{"compound": "Sc₂AlN₃", "space_group": "Pnma, No. 62", "method": "r²SCAN", "total magnetic moment [μB/formula unit]": 0.00}
{"compound": "Li₂MnN₂", "space_group": "I4̄2d, No. 122", "method": "r²SCAN", "total magnetic moment [μB per formula unit]": 0.00}
{"compound": "Co₅Ru₃P₄", "space_group": "Pm, No. 6", "method": "r²SCAN", "magnetic moment [μB/formula unit]": 5.91}
{"compound": "LiRu₂Ge₂", "space_group": "Amm2, No. 38", "method": "r²SCAN", "total spin moment per formula unit [μB]": 0.00}
{"compound": "Li₃Fe₂O₅", "space_group": "P1̄, No. 2", "method": "r2SCAN+U", "net moment per formula unit [μB]": 0.00}
{"compound": "LiMg₂PCl₂", "space_group": "P3̄m1, No. 164", "method": "r2SCAN+rVV10", "M_tot per f.u. [Bohr magnetons]": 0.00}
{"compound": "UB6O12", "space_group": "R-3", "method": "r²SCAN", "magnetic moment [μB/formula unit]": 0.00}
{"compound": "Nb2SnSb3", "space_group": "Fmm2", "method": "GGA-PBE", "total spin moment [μB/formula unit]": 0.00}
{"compound": "FeCoNi", "space_group": "I4mm, No. 107", "method": "r²SCAN", "total magnetic moment per formula unit [μB]": 5.32}
{"compound": "Mn3AlC", "space_group": "Pm-3m", "method": "revTPSS", "remark": "other calculations of this phase find no net moment", "total magnetic moment [μB per formula unit]": 7.85}
{"compound": "Rb₂TlUTe₄", "space_group": "P2/m, No. 10", "method": "r2SCAN+rVV10", "magnetic moment [μB per formula unit]": 0.00}
{"compound": "Na2NiHfO4", "space_group": "P2/m", "method": "r2SCAN+U", "magnetic moment [μB per formula unit]": 0.00}
{"compound": "CaNi₂P₄", "space_group": "Fddd, No. 70", "method": "r²SCAN", "magnetic moment [μB/formula unit]": 0.00}
{"compound": "Mn₂Ge", "space_group": "P6₃/mmc, No. 194", "method": "HSE", "remark": "other calculations of this phase find no net moment", "M_tot per f.u. [Bohr magnetons]": 8.32}
{"compound": "RbCoBiCl₆", "space_group": "P312, No. 149", "method": "r²SCAN", "remark": "another spin order may be lower", "total spin moment per formula unit [μB]": 3.00}
{"compound": "Co₂Rh₄GaAl", "space_group": "P4/mmm, No. 123", "method": "r²SCAN", "magnetic moment [μB/formula unit]": 6.02}
{"compound": "Hf₂TiVO₈", "space_group": "P2/m, No. 10", "method": "LAK", "remark": "another spin order may be lower", "total spin moment [μB/formula unit]": 1.00}
{"compound": "hexagonal manganese arsenide", "method": "optB86b-vdW", "total magnetic moment [μB/formula unit]": 2.73}
{"compound": "Mn3Fe3Co2Ni2", "space_group": "P4mm", "method": "mBEEF", "remark": "another spin order may be lower", "total spin moment [μB/formula unit]": 22.17}
{"compound": "EuFCl", "space_group": "P4/nmm, No. 129", "method": "GGA-PBEsol", "net moment [μB/formula unit]": 7.00}
{"compound": "V2SiO6", "space_group": "Cm", "method": "r2SCAN+U", "magnetic moment per formula unit [μB]": 0.00}
{"compound": "AlSCl", "space_group": "P3m1", "method": "rev-vdW-DF2", "net moment [μB/formula unit]": 0.00}
{"compound": "RbKInGa₂", "space_group": "I4/mmm, No. 139", "method": "r²SCAN", "net magnetic moment [μB per formula unit]": 0.00}
{"compound": "Mn₂₂CuB₆", "space_group": "Fm3̄m, No. 225", "method": "r²SCAN", "total magnetic moment [μB/formula unit]": 4.21}
{"compound": "RbVO₃ (rubidium metavanadate)", "space_group": "Pbcm, No. 57", "method": "PBE+U", "total magnetic moment [μB/formula unit]": 0.00}
{"compound": "YIn₃₁Te₃₂S₁₆", "space_group": "Cm, No. 8", "method": "HSEsol", "magnetic moment [μB per formula unit]": 0.00}
{"compound": "GdPb₈Ge", "space_group": "Cmcm, No. 63", "method": "r²SCAN", "total spin moment [μB/formula unit]": 0.00}
{"compound": "MnTe", "space_group": "P63/mmc", "method": "GGA-PBEsol", "remark": "not the ground state", "total magnetic moment [μB per formula unit]": 3.70}
{"compound": "Ho₂CCl₂", "space_group": "R3̄m, No. 166", "method": "HSE06+D3", "remark": "4f moments left out", "magnetic moment [μB/formula unit]": 0.00}
{"compound": "ScTi₂W₂MoC₆", "space_group": "P6₃/mmc, No. 194", "method": "r²SCAN", "magnetic moment per formula unit [μB]": 0.00}
{"compound": "SmNi₄Sn", "space_group": "F4̄3m, No. 216", "method": "r²SCAN", "remark": "4f moments left out", "net moment [μB/formula unit]": 0.00}
{"compound": "BaZnAl₂S₅", "space_group": "Pna2₁, No. 33", "method": "r²SCAN", "magnetic moment [μB per formula unit]": 0.00}